Simulation summary

Compound; Space group; Theory; Result
Ca4Mn3RuSi4; P-4m2; r2SCAN with spin–orbit coupling; "magneto-crystalline anisotropy energy density K_MCA 0.44 MJ/m³; magnetocrystalline anisotropy (MCA) 0.22 meV per magnetic atom; spin magnetization 0.12 T"
Mg2CrPd9; P4/mmm; r2SCAN with spin–orbit coupling; "magneto-crystalline anisotropy energy density K_MCA -0.098 MJ/m³; magnetocrystalline anisotropy (MCA) -0.11 meV per magnetic atom"
CrTeSe; C2/m; r2SCAN with spin–orbit coupling; "magneto-crystalline anisotropy energy density K_MCA 1.56 MJ/m³; magnetocrystalline anisotropy (MCA) 0.70 meV per magnetic atom; μ₀H_a 9.6 T; dimensionless magnetic hardness (κ) 3.44; theoretical limit of the magnetic energy product (BH)_max 33 kJ/m³; spin magnetization 0.41 T"
TiMnRh2; P4/mmm; r2SCAN with spin–orbit coupling; "magneto-crystalline anisotropy energy density K_MCA -1.82 MJ/m³; magnetocrystalline anisotropy (MCA) -0.66 meV per magnetic atom"
NbW2Fe9; R-3m; r2SCAN with spin–orbit coupling; "magneto-crystalline anisotropy energy density K_MCA -4.39 MJ/m³; magnetocrystalline anisotropy (MCA) -0.47 meV per magnetic atom; spin magnetization 1.56 T"
CrRe2O8; C2/m; r2SCAN with spin–orbit coupling; "magneto-crystalline anisotropy energy density K_MCA 2.27 MJ/m³; magnetocrystalline anisotropy (MCA) 2.1 meV per magnetic atom"
Y2MnAgC; P4/mmm; r2SCAN with spin–orbit coupling; "magneto-crystalline anisotropy energy density K_MCA -0.36 MJ/m³; magnetocrystalline anisotropy (MCA) -0.22 meV per magnetic atom"
FeTi5N6; C2/m; r2SCAN with spin–orbit coupling; "magneto-crystalline anisotropy energy density K_MCA 0.042 MJ/m³; magnetocrystalline anisotropy (MCA) 0.030 meV per magnetic atom; μ₀H_a 0.25 T; dimensionless magnetic hardness (κ) 0.54; theoretical limit of the magnetic energy product (BH)_max 36 kJ/m³; spin magnetization 0.43 T"
CaCrRuP2; I-4m2; r2SCAN with spin–orbit coupling; "magneto-crystalline anisotropy energy density K_MCA 1.28 MJ/m³; magnetocrystalline anisotropy (MCA) 0.64 meV per magnetic atom; μ₀H_a 8.3 T; dimensionless magnetic hardness (κ) 3.29; theoretical limit of the magnetic energy product (BH)_max 30 kJ/m³; spin magnetization 0.39 T"
CaScFe2Si2C; Cm; r2SCAN with spin–orbit coupling; "magneto-crystalline anisotropy energy density K_MCA 0.059 MJ/m³; magnetocrystalline anisotropy (MCA) 0.019 meV per magnetic atom"
TlVAsI6; P312; r2SCAN with spin–orbit coupling; "magneto-crystalline anisotropy energy density K_MCA 0.065 MJ/m³; magnetocrystalline anisotropy (MCA) 0.14 meV per magnetic atom"
ScTa3Fe8; R3m; r2SCAN with spin–orbit coupling; "magneto-crystalline anisotropy energy density K_MCA -2.30 MJ/m³; magnetocrystalline anisotropy (MCA) -0.29 meV per magnetic atom; spin magnetization 1.09 T"
V2Rh3Zn; P4/mmm; r2SCAN with spin–orbit coupling; "magneto-crystalline anisotropy energy density K_MCA -0.13 MJ/m³; magnetocrystalline anisotropy (MCA) -0.034 meV per magnetic atom"
V3Ga2Al; Cmmm; r2SCAN with spin–orbit coupling; "magneto-crystalline anisotropy energy density K_MCA 0.51 MJ/m³; magnetocrystalline anisotropy (MCA) 0.092 meV per magnetic atom"
Mn2AgAu9; P4/mmm; r2SCAN with spin–orbit coupling; "magneto-crystalline anisotropy energy density K_MCA 0.47 MJ/m³; magnetocrystalline anisotropy (MCA) 0.30 meV per magnetic atom"
K2TcBr5Cl; I4mm; r2SCAN with spin–orbit coupling; "magneto-crystalline anisotropy energy density K_MCA 0.30 MJ/m³; magnetocrystalline anisotropy (MCA) 0.50 meV per magnetic atom"
Ca2FeNi3As4; P-4m2; r2SCAN with spin–orbit coupling; "magneto-crystalline anisotropy energy density K_MCA -0.50 MJ/m³; magnetocrystalline anisotropy (MCA) -0.51 meV per magnetic atom"
LaMnAuGe2; I-4m2; r2SCAN with spin–orbit coupling; "magneto-crystalline anisotropy energy density K_MCA -2.96 MJ/m³; magnetocrystalline anisotropy (MCA) -1.9 meV per magnetic atom; spin magnetization 0.47 T"
Cr(BF4)2; C2/c; r2SCAN with spin–orbit coupling; "magneto-crystalline anisotropy energy density K_MCA 0.53 MJ/m³; magnetocrystalline anisotropy (MCA) 0.44 meV per magnetic atom; μ₀H_a 3.8 T; dimensionless magnetic hardness (κ) 2.33; theoretical limit of the magnetic energy product (BH)_max 24 kJ/m³; spin magnetization 0.35 T"
Sr3Mn2NbO9; P-3m1; r2SCAN with spin–orbit coupling; "magneto-crystalline anisotropy energy density K_MCA 0.88 MJ/m³; magnetocrystalline anisotropy (MCA) 0.49 meV per magnetic atom"
VCr2Ga; Ama2; r2SCAN with spin–orbit coupling; "magneto-crystalline anisotropy energy density K_MCA 0.31 MJ/m³; magnetocrystalline anisotropy (MCA) 0.036 meV per magnetic atom; spin magnetization 0.10 T"
ZrTaCo2; Amm2; r2SCAN with spin–orbit coupling; "magneto-crystalline anisotropy energy density K_MCA 0.77 MJ/m³; magnetocrystalline anisotropy (MCA) 0.15 meV per magnetic atom"
melilite-type Sr2MnGe2OS6; -; r2SCAN with spin–orbit coupling; "magneto-crystalline anisotropy energy density K_MCA 0.041 MJ/m³; magnetocrystalline anisotropy (MCA) 0.072 meV per magnetic atom"
BaMn2Sb2; I4/mmm; r2SCAN with spin–orbit coupling; "magneto-crystalline anisotropy energy density K_MCA 0.62 MJ/m³; magnetocrystalline anisotropy (MCA) 0.27 meV per magnetic atom"